{"formula": "CsTh4Al3Si7", "sg": "P-6m2, no. 187", "xc": "r2SCAN meta-GGA", "total magnetic moment [μB/formula unit]": 0.00}
{"formula": "C14 ScFe2", "sg": "P63/mmc, no. 194", "xc": "HSE06 hybrid DFT", "net magnetic moment per formula unit [μB]": 4.2}